Simulation summary

LaFe2B2 (space group I4/mmm) was studied in r²SCAN, where its conventional cell volume equals 136.8 Å³ and its number of atoms in the cell equals 10.
Within GGA-PBEsol, tetragonal Ge3 Pb1 (space group P4̄m2) is found to have a conventional cell volume (4 atoms) of 107.8 Å³.
orthorhombic S3 Sn1 Sr1 (space group Pnma) was studied in r2SCAN+rVV10, where its cell volume equals 451.8 Å³ and its number of formula units Z equals 4.
rhombohedral As6 In8 P1 Sb1 (space group R3m) was studied in PET-OMat-S (machine-learned potential), where its volume of the conventional unit cell (hexagonal axes, 48 atoms) equals 1444 Å³ and its volume per atom equals 30.07 Å³.